{"formula": "Sc3Hf2TaIr6", "sg": "Cmmm", "xc": "SevenNet-l3i5 (machine-learned potential)", "unit cell volume [Å³]": 415.2, "number of atoms in the cell": 24}
{"formula": "1T-VSe2", "xc": "rev-vdW-DF2", "unit cell volume (Z = 1) [Å³]": 59.12}
{"formula": "orthorhombic Sn2Si11C", "sg": "Imm2", "xc": "PET-OMat-S (machine-learned potential)", "unit cell volume (Z = 2) [Å³]": 575.3, "volume per atom [Å³]": 20.55}
{"formula": "cubic NaHg", "sg": "Fd-3m", "xc": "r2SCAN meta-GGA", "unit cell volume (16 atoms) [Å³]": 379.4}
{"formula": "tetragonal Sr2ScNbO6", "sg": "P4/mmm", "xc": "MACE-MPA-0 (machine-learned potential)", "unit cell volume (10 atoms) [Å³]": 138.2}
{"formula": "rhombohedral InGeTe3", "sg": "R-3", "xc": "r2SCAN+D3(BJ)", "unit cell volume (hexagonal axes) [Å³]": 955.7, "number of atoms in the cell": 30}
{"formula": "orthorhombic Mn2Ir", "sg": "Pnma", "xc": "r2SCAN meta-GGA", "unit cell volume [Å³]": 169.4, "number of atoms in the cell": 12}
{"formula": "orthorhombic MnTi2O5", "sg": "Cmcm", "xc": "PBE+U", "unit cell volume (Z = 4) [Å³]": 389.4, "volume per atom [Å³]": 12.17}
{"formula": "Mg4HfZr3Rh4Ga4", "sg": "P-43m", "xc": "r2SCAN meta-GGA", "unit cell volume [Å³]": 270.4, "number of atoms in the cell": 16}
{"formula": "rhombohedral SrAl2ZrO6", "sg": "R32", "xc": "SevenNet-0 (machine-learned potential)", "unit cell volume (hexagonal axes) [Å³]": 314.9, "number of atoms in the cell": 30}
{"formula": "orthorhombic PbSO4", "sg": "Pmn2_1", "xc": "r2SCAN+rVV10", "unit cell volume (12 atoms) [Å³]": 173.9, "volume per atom [Å³]": 14.49}
{"formula": "tetragonal Li8Al", "sg": "I4/mmm", "xc": "HSE03", "unit cell volume [Å³]": 337.5, "number of formula units Z": 2}
{"formula": "monoclinic SnPO4", "sg": "C2/m", "xc": "r2SCAN meta-GGA", "unit cell volume (24 atoms) [Å³]": 320.9}
{"formula": "orthorhombic FeCo4Pt5", "sg": "Pmmm", "xc": "r2SCAN meta-GGA", "unit cell volume (Z = 1) [Å³]": 134.8}
{"formula": "D019 Ti3In", "sg": "P63/mmc", "xc": "DFT (PBEsol)", "unit cell volume [Å³]": 139.6, "number of formula units Z": 2}
{"formula": "RuCo4In2Ga", "sg": "I4mm", "xc": "DFT (PBEsol)", "unit cell volume (Z = 4) [Å³]": 423.2, "volume per atom [Å³]": 13.22}